Computed values

compound & space group & theory & result \\
\hline
Cd$_2$UO$_5$ & C2/c, monoclinic & r2SCAN meta-GGA & C$_V$ at 50 K 44.8 J/(mol K); C$_V$ at 100 K 89.6 J/(mol K); C$_V$ at 200 K 141.6 J/(mol K); C$_V$ at 298 K 165.6 J/(mol K); C$_V$ at 600 K 189.6 J/(mol K); C$_V$ at 1000 K 196.0 J/(mol K) \\
Ba$_2$PdPtCu$_6$ & R-3m, rhombohedral & r2SCAN meta-GGA & energy above hull (E$_{hull}$) 96 meV per atom; cohesive energy of the solid 3.92 eV atom⁻¹; total DOS at the Fermi energy 0.09 per eV per atom; unenhanced Sommerfeld coefficient γ 2.0 mJ/(mol K²); D$_{calc}$ 7.91 g/cm3; ΔH$_f$ (incl. SOC) -0.196 eV atom⁻¹ \\